Calculated properties

With r2SCAN, we obtain for tetragonal niobium silicide Nb₅Si₃ (space group I4/mcm, No. 140) (-3.6% biaxial strain in the (110) plane, other dimensions held) a density of states within about 0.4 eV of the Fermi level of 0.376 states/eV per atom, an energy relative to the unstrained cell of 69.80 meV/atom and a mean in-plane stress, positive in tension of -21.01 GPa.